DFT results

Hf4CO [Cmmm] by MS-B86bl (remark: doubtful: it includes the strain energy of another functional's geometry) => energy relative to the I41md order 3.830 meV/atom